scandium carbonate (I2_13) by r²SCAN => enthalpy of formation -2.26 eV/atom
LiZn8GaSe2S8 (P2_1) by r2SCAN+rVV10 => G 32 GPa, Young's modulus (Y) 82 GPa
SrAu2In3 (C2/m) by r²SCAN => mean Bader atomic volume of strontium 20.5 Å³, mean Bader atomic volume of gold 29.6 Å³, mean Bader atomic volume of indium 22.8 Å³
BeCd5Te6 (P3m1) by LDA => me* 0.06 m_0
ordered Ta0.5Nb0.5MoCo5Al (Imm2) by AM05 (remark: doubtful: it includes the strain energy of another functional's geometry) => enthalpy of formation -0.19 eV/atom
RbUO3Cl (P21/m), at 300 K by r²SCAN => κph 1.0 W/m-K, isotopically pure lattice thermal conductivity 1.0 W/m-K, lattice thermal conductivity at a crystallite size of 100 nm 0.95 W/m-K, lattice thermal diffusivity 0.63 mm²/s, constant-volume heat capacity 1.65 MJ/(m³ K), heat-capacity-weighted mean anharmonic linewidth relative to frequency (%) 5.3
rock-salt SrO (Fm-3m), Fe on Sr's site, in the growth that favours it most by r2SCAN with HSE06 band edges => defect formation energy with EF halfway between the VBM and CBM 1.69 eV
Cs2Cd2SPo2 (C2/m) by r²SCAN => lowest zone-center optical phonon frequency (negative if imaginary) 33.51 cm^-1
C5H16N2O11S2U (P-1) by r2SCAN+rVV10 shifted to the HSE06 gap => long-wavelength refractive index 1.67, electronic dielectric constant 2.79, refractive index n (λ = 589 nm) 1.69, static electronic birefringence 0.050, birefringence at 589 nm 0.049, Abbe number Vd 41
SrAlGaSe4 (Ama2) by PBEsol => total (electronic + ionic) dielectric constant 10.3
NaAg2GaF8 (C2/m) by r²SCAN => magnetic moment 0.00 μ_B/atom
P4/nmm CaHCl(001) covered by P-6m2 TaN(10-11) by r2SCAN+rVV10 => shortest interatomic distance across the interface 2.57 angstrom, interface dipole Δ 1.18 eV
K4Sr4AsPBi2 (I4mm) by HSE06 => lowest zone-center optical phonon frequency (negative if imaginary) -27.80 cm^-1
Tl3CuMn2Cl8 (P-3m1) by r2SCAN+U+rVV10 => enthalpy of formation -1.20 eV/atom
ordered Cs0.5Rb0.5GdO2 (P-6m2) by r²SCAN => magnetic moment 0.00 μ_B/atom
Zn2CdAl2 (I4/mmm) by PET-MAD-S 1.6 (machine-learned potential) => single-crystal elastic constant C44 10.88 GPa, polycrystalline Poisson's ratio ν (Hill average) 0.412
AuAl2(111)/1L PbI2 junction by r2SCAN+rVV10 => ideal work of separation (unrelaxed) 0.276 J m⁻², monolayer–substrate separation 3.145 angstrom, contact work function 4.364 eV, vacuum-level shift ΔE_vac upon sheet adsorption -0.376 eV
Mn2IrIn (F-43m) by PET-OMat-S (machine-learned potential) (remark: not the ground state) => lowest zone-center optical phonon frequency (negative if imaginary) 126.3 cm^-1
BaRuV2O8 (P-3m1), (10-10) face, 9.5 Å film by PBEsol => work function 4.36 eV
Cs3TbTm2Se6 (C2/m) by r2SCAN+rVV10 => enthalpy of formation -2.03 eV/atom
CrTiSnO6 (P42nm) by r2SCAN+U => Sn 5p PDOS per atom integrated over occupied states 0.8, tin 5p band centre (filled states only, valence band top at zero) -4.65 eV, O 2p PDOS per atom integrated over occupied states 4.9, oxygen 2p band centre (filled states only, valence band top at zero) -3.04 eV
RbSiHSe3 (C2/m) by r2SCAN+rVV10 => calculated energy gap 2.18 eV
CsNp2S5 (Immm) by r2SCAN+rVV10 => saturation magnetic polarisation Js 0.29 T
BaSrSb2 (P-62m) by r2SCAN+rVV10 => principal EFG component Vzz at the Ba site -3.13 ×10²¹ V/m², EFG asymmetry parameter η at the Ba site 0.24, magnitude of e²qQ/h at the Ba site 17.9 MHz, max. NQR freq. (Ba) 9.02 MHz, principal EFG component Vzz at the Sr site -1.59 ×10²¹ V/m², EFG asymmetry parameter η at the Sr site 0.12
TiNbCAs (P-6m2), Sb substituting for As (next to 6 Ti), 1 in 8 by HSE06 (remark: doubtful: it includes the strain energy of another functional's geometry) => substitution energy E_sub 1.43 eV
Ag7Al (C2/m), neutral Ag vacancy (next to 12 Ag), 32-atom cell, Ag-rich by PET-MAD-S 1.6 (machine-learned potential) => energy of formation 0.93 eV
MoSi2-type Ti2Pd (I4/mmm) by r²SCAN => principal EFG component Vzz at the Ti site 1.94 ×10²¹ V/m², EFG asymmetry parameter η at the Ti site 0.00, magnitude of e²qQ/h at the Ti site 11.6 MHz, max. NQR freq. (Ti) 2.48 MHz
La6Au5Ge (Immm) by r²SCAN => La–Au nearest-neighbor distance 3.17 angstrom, La–Ge nearest-neighbor distance 3.21 angstrom
amorphous Si–C–N (52 at.% Si, 20 at.% C and 28 at.% N, density 2.580 g/cm³) by r²SCAN (remark: a learned potential made the glass) => total dielectric constant (electronic + ionic) 10.876
Ba8Nb7O24 (P3m1) by HSE06 => calculated energy gap for one spin direction 1.06 eV
Ba8RhPt2Sb (P2/m) by r²SCAN => principal EFG component Vzz at the Rh site -3.89 ×10²¹ V/m², EFG asymmetry parameter η at the Rh site 0.76, principal EFG component Vzz at the Sb site -11.0 ×10²¹ V/m², EFG asymmetry parameter η at the Sb site 1, magnitude of e²qQ/h at the Sb site 145 MHz, max. NQR freq. (Sb) 38.4 MHz
Ta3W3Ti2 (Immm) by r2SCAN+rVV10 => calculated energy gap 0.00 eV